When NaSr4Nb3O12 in #148 is calculated with r²SCAN, the volume of the conventional unit cell (hexagonal axes, Z = 3) is 804.0 Å³ and the volume per atom is 13.40 Å³. When Cd5Zn3S7Te in Cm is calculated with PET-OMat-S (machine-learned potential), the volume of the conventional unit cell is 795.6 Å³, the number of formula units Z is 2 and the volume per atom is 24.86 Å³. We ran PBE+D3(BJ) on Ga4TeSeS2 in #156 and found that its volume of the conventional unit cell (8 atoms) is 193.6 Å³. When Mg5ZnO6 in P31m is calculated with r²SCAN, the volume of the conventional unit cell (12 atoms) is 141.3 Å³ and the volume per atom is 11.77 Å³. When ScInO3 in #12 is calculated with GGA-PBE, the volume of the conventional unit cell is 260.0 Å³ and the number of atoms in the cell is 20. When LaBiO2Se in #141 is calculated with r²SCAN, the volume of the conventional unit cell is 788.0 Å³, the number of formula units Z is 8 and the volume per atom is 19.70 Å³. When WSnS2Te2 in #5 is calculated with r²SCAN, the volume of the conventional unit cell (12 atoms) is 455.4 Å³. When silicon disulfide (SiS2) in #12 is calculated with r2SCAN+D3(BJ), the volume of the conventional unit cell is 306.2 Å³ and the number of formula units Z is 6. We ran GGA-PBEsol on Al3GaN3P in P1 and found that its volume of the conventional unit cell (16 atoms) is 202.5 Å³. We ran r²SCAN on CaLa5Mg4 in #123 and found that its volume of the conventional unit cell (10 atoms) is 334.5 Å³. We ran r2SCAN+rVV10 on 4H-zinc selenide in #186 and found that its volume of the conventional unit cell is 179.5 Å³ and its number of formula units Z is 4. We ran GGA-PBE on Cs2Cu5Au12 in #166 and found that its volume of the conventional unit cell (hexagonal axes, Z = 3) is 1128 Å³. We ran r²SCAN on Cs2Tl3I2Br3 in C2/m and found that its volume of the conventional unit cell (Z = 2) is 899.3 Å³. We ran SevenNet-l3i5 (machine-learned potential) on CoAgCu2 in #160 and found that its volume of the conventional unit cell (hexagonal axes) is 160.2 Å³, its number of atoms in the cell is 12 and its volume per atom is 13.35 Å³. We ran PET-MAD-S 1.6 (machine-learned potential) on HfTi3 in #44 and found that its volume of the conventional unit cell is 150.6 Å³ and its number of formula units Z is 2. We ran r²SCAN on Fe2Co4AlGe in #166 and found that its volume of the conventional unit cell (hexagonal axes, Z = 3) is 274.8 Å³.